{"formula": "Ba2CuRh", "sg": "#194", "xc": "r2SCAN+rVV10", "average net Bader charge per Ba atom [e]": 0.81, "average net Bader charge per Rh atom [e]": -1.16, "average net Bader charge per Cu atom [e]": -0.45}